{"compound": "YGaIrO6", "space_group": "P-31c", "method": "r²SCAN", "maximum local spin magnetic moment μ_spin within a sphere [Bohr magnetons]": 1.10}